First-principles data

Q: What does r2SCAN give for CaAgGe (Imm2)?
A: The E_hull is 8 meV/atom, the cohesive energy (E_coh) is 3.47 eV/atom, the total density of states (TDOS) at EF is 0.30 per eV per atom, the unrenormalized Sommerfeld coefficient γ0 is 2.10 mJ/(mol K²) and the D_calc is 5.72 g cm⁻³.

Task: estimate the r2SCAN result for K2CdNpO6 (Fm-3m).
Answer: E_hull 101 meV/atom, cohesive energy (E_coh) 4.48 eV/atom, total density of states (TDOS) at EF 0.45 per eV per atom, unrenormalized Sommerfeld coefficient γ0 10.6 mJ/(mol K²), D_calc 5.77 g cm⁻³ and energy of formation including the spin-orbit interaction -2.121 eV/atom

Task: estimate the r2SCAN result for LaY2ScSe4 (P2/m).
Answer: E_hull 52 meV/atom, cohesive energy (E_coh) 5.27 eV/atom, total density of states (TDOS) at EF 0.59 per eV per atom, unrenormalized Sommerfeld coefficient γ0 11.12 mJ/(mol K²) and D_calc 5.79 g cm⁻³

Q: What does r2SCAN+rVV10 give for Ta2PtSe2S4 (C2/m)?
A: The E_hull is 36 meV/atom, the cohesive energy (E_coh) is 5.42 eV/atom, the total density of states (TDOS) at EF is 0.12 per eV per atom, the unrenormalized Sommerfeld coefficient γ0 is 2.52 mJ/(mol K²), the D_calc is 7.64 g cm⁻³ and the energy of formation including the spin-orbit interaction is -0.908 eV/atom.

Q: What does r2SCAN give for Nb5GaP2 (I4/mcm)?
A: The E_hull is 0.0 meV/atom, the cohesive energy (E_coh) is 6.03 eV/atom, the total density of states (TDOS) at EF is 0.49 per eV per atom, the unrenormalized Sommerfeld coefficient γ0 is 9.36 mJ/(mol K²) and the D_calc is 7.75 g cm⁻³.

Q: What does r2SCAN give for Cu4Te2SeS (I-42m)?
A: The E_hull is 9 meV/atom, the cohesive energy (E_coh) is 3.36 eV/atom, the total density of states (TDOS) at EF is 0.62 per eV per atom, the unrenormalized Sommerfeld coefficient γ0 is 11.60 mJ/(mol K²), the D_calc is 5.99 g cm⁻³ and the energy of formation including the spin-orbit interaction is -0.163 eV/atom.

Q: What does r2SCAN give for Ca3Rh8B6 (Fmmm)?
A: The E_hull is 0.0 meV/atom, the cohesive energy (E_coh) is 5.81 eV/atom, the total density of states (TDOS) at EF is 0.27 per eV per atom, the unrenormalized Sommerfeld coefficient γ0 is 10.7 mJ/(mol K²) and the D_calc is 7.36 g cm⁻³.

Task: estimate the r2SCAN result for Nb4FeGe3 (I4/mcm).
Answer: E_hull 17 meV/atom, cohesive energy (E_coh) 5.71 eV/atom, total density of states (TDOS) at EF 0.45 per eV per atom, unrenormalized Sommerfeld coefficient γ0 8.40 mJ/(mol K²) and D_calc 8.44 g cm⁻³

Task: estimate the r2SCAN result for Ba6AgIn2N (P21/c).
Answer: E_hull 55 meV/atom, cohesive energy (E_coh) 2.90 eV/atom, total density of states (TDOS) at EF 0.42 per eV per atom, unrenormalized Sommerfeld coefficient γ0 9.9 mJ/(mol K²) and D_calc 4.80 g cm⁻³

Task: estimate the r2SCAN result for YIr3P (I4mm).
Answer: E_hull 0.0 meV/atom, cohesive energy (E_coh) 6.66 eV/atom, total density of states (TDOS) at EF 0.51 per eV per atom, unrenormalized Sommerfeld coefficient γ0 5.95 mJ/(mol K²), D_calc 13.96 g cm⁻³ and energy of formation including the spin-orbit interaction -0.868 eV/atom

Q: What does r2SCAN give for TmFe5P3 (Pnma)?
A: The E_hull is 8 meV/atom, the total density of states (TDOS) at EF is 0.46 per eV per atom, the unrenormalized Sommerfeld coefficient γ0 is 9.72 mJ/(mol K²), the D_calc is 7.64 g cm⁻³ and the total magnetization excluding 4f moments is 0.00 μB per formula unit.

Task: estimate the r2SCAN result for Mg4AgAu (C2/m).
Answer: E_hull 62 meV/atom, cohesive energy (E_coh) 2.49 eV/atom, total density of states (TDOS) at EF 0.27 per eV per atom, unrenormalized Sommerfeld coefficient γ0 3.78 mJ/(mol K²), D_calc 5.87 g cm⁻³ and energy of formation including the spin-orbit interaction -0.304 eV/atom

Q: What does r2SCAN give for Ra3Re2O9 (R-3m)?
A: The E_hull is 0.0 meV/atom, the cohesive energy (E_coh) is 5.64 eV/atom, the total density of states (TDOS) at EF is 0.22 per eV per atom, the unrenormalized Sommerfeld coefficient γ0 is 7.4 mJ/(mol K²), the D_calc is 9.55 g cm⁻³ and the energy of formation including the spin-orbit interaction is -2.418 eV/atom.

Task: estimate the r2SCAN+rVV10 result for Ca2Sn2Bi (P4/mbm).
Answer: E_hull 64 meV/atom, cohesive energy (E_coh) 3.43 eV/atom, total density of states (TDOS) at EF 0.23 per eV per atom, unrenormalized Sommerfeld coefficient γ0 2.75 mJ/(mol K²), D_calc 5.86 g cm⁻³ and energy of formation including the spin-orbit interaction -0.646 eV/atom

Q: What does r2SCAN give for Ti3Zn2Al2 (Immm)?
A: The E_hull is 46 meV/atom, the cohesive energy (E_coh) is 3.79 eV/atom, the total density of states (TDOS) at EF is 0.52 per eV per atom, the unrenormalized Sommerfeld coefficient γ0 is 8.47 mJ/(mol K²) and the D_calc is 4.93 g cm⁻³.

Task: estimate the r2SCAN result for MnRuRh4 (P4/mmm).
Answer: E_hull 33 meV/atom, cohesive energy (E_coh) 5.34 eV/atom, total density of states (TDOS) at EF 1.03 per eV per atom, unrenormalized Sommerfeld coefficient γ0 14.64 mJ/(mol K²) and D_calc 11.55 g cm⁻³